{"compound": "Cs2KRhCl6", "space_group": "Fm-3m, #225", "method": "MACE-MPA-0 (machine-learned potential)", "atomic volume [Å3/atom]": 31.8}
{"compound": "half-Heusler LuPdBi", "space_group": "F-43m", "method": "PET-OMat-S (machine-learned potential)", "atomic volume [Å3/atom]": 24.6}